Within the study of a defect in DD-RSH-CAM (with r²SCAN+rVV10's lattice and size correction), Vac<sub>Zn</sub> in ordered Hg<sub>0.4</sub>Cd<sub>0.4</sub>Zn<sub>0.2</sub>Se (No. 119) is found to have an E<sub>C</sub> − E<sub>D</sub> (DD-RSH-CAM) of 0.62 eV, a defect acceptor ionization energy E<sub>A</sub> − E<sub>V</sub> from DD-RSH-CAM of 0.49 eV and a DD-RSH-CAM energy separation between the deepest defect level and the nearer of the VBM and CBM of 0.49 eV.